Calculated properties

At the r²SCAN level, Ru2MgGe (Fm-3m, cubic) shows a total magnetic moment of 0.00 μB per formula unit.
At the r²SCAN level, SnGeS4 (I-4, tetragonal) shows a total magnetic moment of 0.00 μB/formula unit.